Calculated properties

Fe3H9S2O15 in P1
functional: the RPA on the spins' coupling (on r2SCAN+U's orbitals)
RPA energy difference ΔE = E(AFM) − E(FM): -64 meV per magnetic atom
single-anion-mediated magnetic coupling from the RPA: -24.0 meV